DFT results

a learned potential, harmonic, on a structure that the potential relaxed and DFT didn't predicts that monoclinic Ti3RbO5N (C2/m) has an upper edge divided by lower edge of the lowest-frequency gap in the phonon spectrum computed with a machine-learning force field (1 without a gap) of 1, a zero-point vibrational energy (ZPVE) from a machine-learning interatomic potential of 70.2 meV per atom and a S_vib (298 K, MLIP) of 192 J/(mol K).
a learned potential, harmonic, on a structure that the potential relaxed and DFT didn't predicts that SrCaHg (Pnma) (element: Sr) has an upper edge divided by lower edge of the lowest-frequency gap in the phonon spectrum computed with a machine-learning force field (1 without a gap) of 1.28, a zero-point vibrational energy (ZPVE) from a machine-learning interatomic potential of 16.7 meV per atom, a S_vib (298 K, MLIP) of 148.8 J/(mol K), a MLIP-predicted mean strontium phonon frequency of 82 1/cm and an rms displacement of Sr along one axis at 298 K from a machine-learned potential of 0.144 Å.